DFT results

* tetragonal InTcZr2 in P4/mmm: r2SCAN meta-GGA enthalpy of formation -0.46 eV atom⁻¹
* hexagonal Co2Fe12P7 in P-6: r2SCAN meta-GGA enthalpy of formation -0.34 eV atom⁻¹